1. Rh4CaSr2Sb3 (space group P-4m2, no. 115): r2SCAN interband ε2 (3 eV) 9.0, interband ε2 (5 eV) 6.1
2. In2Pd9Sb (space group P4/mmm, no. 123): r2SCAN electrons per atom (filled shells, Pd 4d) 9.4, band centre from the Fermi level (filled shells, Pd 4d) -2.55 eV, electrons per atom (filled shells, In 5s) 1.1, band centre from the Fermi level (filled shells, In 5s) -5.84 eV, electrons per atom (filled shells, In 5p) 1.9, band centre from the Fermi level (filled shells, In 5p) -3.58 eV
3. pentacopper silicide (space group P-62m, no. 189): PBEsol density of states within about 0.2 eV of the Fermi level 0.315 states/eV per atom
4. YSrNO (space group P4/mmm, no. 123): HSE06 computed band gap 1.56 eV
5. PuNpSr2O6 (space group P2_1/c, no. 14): r2SCAN site moments (Np) 2.56 μB, site moments (Pu) 3.62 μB
6. AuScO2 (space group R-3m, no. 166), +3% (0001) biaxial strain: MN12-SX computed band gap 3.21 eV
7. In3PtTi12 (space group P4/mmm, no. 123): r2SCAN volume 18.1 Å³ per atom
8. double perovskite SmSr2SbO6, T = 300 K: r2SCAN lattice thermal conductivity 2.9 W/(m K), isotopically pure lattice thermal conductivity 2.9 W/(m K), lattice thermal conductivity in 100 nm grains 2.2 W/(m K), lattice thermal diffusivity 1.3 mm²/s, isochoric heat capacity 2.33 MJ/(m³ K), heat capacity weighted anharmonic linewidth percent of frequency 2.8
9. TaMg2N3 (space group C2/m, no. 12): r2SCAN highest polar longitudinal frequency 734 cm-1
10. RuBi3O7(111) (space group C222_1, no. 20), top layer O, then O, 2 Bi (out of Bi2O) and O, from the bulk band edges: r2SCAN surface electron affinity 4.40 eV
11. SrThV2O8 (space group I-4m2): r2SCAN formation energy -3.24 eV per atom
12. C28H22Cl2N2 (space group P-1, no. 2): r²SCAN+rVV10 shifted to the HSE06 gap computed onset above band gap 0.25 eV, onset of direct absorption at 10 per μm 2.17 eV, direct absorption at 589 nm 0.00 per μm, efficiency of an ideal solar cell 0.5 μm thick by direct absorption 10.2 %
13. Ti2ZnBaN4 (space group P-62c, no. 190): r2SCAN volume 16.9 Å³ per atom
14. SnAl4S7 (space group Pc, no. 7): HSE06 computed band gap 3.68 eV
15. Sr2BaO3 (space group P-3m1, no. 164): r2SCAN energy above hull 20 meV/atom, cohesive energy 5.24 eV/atom, density 5.40 g/cm³
16. SnInScF6 (space group P3m1, no. 156): r²SCAN+rVV10 bulk modulus 22 GPa
17. AlSF (space group P21/m): r2SCAN computed smallest direct gap 4.756 eV
18. a-Zr0.67W0.33: r2SCAN (remark: a learned potential made the glass; some cells are partly ordered; this method failed its lab check) total thermal conductivity (600 K) 11.0 W/(m K)
19. SnNaK2As2 (space group Ibam, no. 72): r²SCAN+rVV10 colour CIELAB (L*) 61, colour CIELAB (a*) 11, colour CIELAB (b*) 1, colour CIELAB (C*) 11
20. AuCuSe2S2 (space group P2_1/m, no. 11), T = 300 K: r2SCAN lattice thermal conductivity within one 100 nm grain (a) 1.3 W/(m K), lattice thermal conductivity within one 100 nm grain (b) 3.5 W/(m K), lattice thermal conductivity within one 100 nm grain (c) 3.5 W/(m K)
21. C2H8NNaO6P2 (space group P-1), Cl on O's site, site 2i at 0.24 0.47 0.63: r²SCAN+rVV10 with HSE06 band edges zero phonon line (hole capture at charge -1) 4.10 eV, relaxation energy (hole capture at charge -1) 1.75 eV, mean phonon energy (hole capture at charge -1) 87 meV, classical barrier to nonradiative capture (hole capture at charge -1) 0.79 eV, emission peak if radiative (hole capture at charge -1) 2.35 eV, emission width at 300 K (hole capture at charge -1) 0.95 eV
22. Al2Cu2Se3S (space group C2, no. 5): r2SCAN elastic constant (C44) 44.0 GPa, elastic constant (C55) 29.3 GPa, elastic constant (C66) 46.5 GPa, elastic constant (C15) -11.1 GPa, elastic constant (C25) 1.5 GPa, elastic constant (C35) 12.3 GPa
23. YbP (space group Fm-3m): PBE formation energy -1.19 eV per atom
24. Fe4TmGe2 (space group Pnnm, no. 58): r2SCAN formation energy -0.30 eV per atom
25. Ir2GeSi (space group P2_1/c, no. 14): r2SCAN field gradient Vzz (Ge) 8.29 ×10²¹ V/m², field gradient's asymmetry (Ge) 0.97, quadrupole coupling size (Ge) 39.3 MHz, highest NQR line (Ge) 6.03 MHz, field gradient Vzz (Si) -3.07 ×10²¹ V/m², field gradient's asymmetry (Si) 0.58
26. NaCd4P3 (space group R-3m), electrons: HSE06 + SOC Seebeck coefficient at 600 K (doping 1e+18 per cm³) -296 μV/K, Seebeck coefficient at 600 K (doping 1e+19 per cm³) -138 μV/K, Seebeck coefficient at 600 K (doping 1e+20 per cm³) -72 μV/K
27. Zr5O3 (space group Cm, no. 8): r2SCAN density 6.85 g/cm³, energy above competing phases 13 meV/atom, cohesive energy 6.82 eV/atom, states at Fermi level 0.26 per eV per atom
28. PtCsRbF6 (space group P312, no. 149): SOGGA formation energy -2.07 eV per atom
29. cobalt(II) sulfide (space group P4/nmm, no. 129): r²SCAN+rVV10 mean Bader basin volume (Co) 10.8 Å³, mean Bader basin volume (S) 20.6 Å³
30. C12H12N4NiO4 (space group Fddd, no. 70): r²SCAN+rVV10 nearest neighbours (N–H) 1.01 Å, nearest neighbours (C–H) 1.08 Å, nearest neighbours (C–O) 1.26 Å, nearest neighbours (C–N) 1.35 Å, nearest neighbours (Ni–N) 2.05 Å
31. Sr2Au3Zn6 (space group P-62m): r2SCAN states at the Fermi level per eV per atom of its element (Sr 4d) 0.51, states at the Fermi level per eV per atom of its element (Au 5d) 0.049, states at the Fermi level per eV per atom of its element (Zn 3d) 0.005
32. Al2CoZr6(0001) (space group P-62m, no. 189), top layer Zr3Co, then Zr3Al2: r2SCAN work function 3.28 eV